DFT results

Formula, Symmetry, Case, Theory, Result
VTa, #221, -, PET-OMAD-S (machine-learned potential), average linear thermal expansion coefficient at 300 K 8.537 ppm/°C; thermodynamic Grüneisen parameter γ_th at 300 K 1.683; isobaric heat capacity C_p at T = 300 K 48.30 J/(mol K); standard entropy at 298.15 K 73.58 J/(mol K)
RhLiSe2, #164, -, "PBEsol, harmonic, at constant volume", "constant-volume heat capacity at 298 K (PBEsol, harmonic approximation) 92.4 J/(mol K)"
C15 V2Ta, -, "double counting: fixed, kelvin: 600", PBEsol+DMFT at 600 K with a fixed double counting, magnetic-ion PDOS normalized to the total DOS at the poorer DMFT gap edge (0 when the gap is absent or determined by a wide band) 0.0 %; electronic heat capacity coefficient by DMFT 16.8 mJ/(mol K²)
GaNbScC, #186, -, "PET-OMAD, quasi-harmonic to first order, at constant pressure (on a structure that the potential relaxed and DFT didn't)", molar heat capacity C_p at 300 K using a machine-learning force field 84.0 J/(mol K)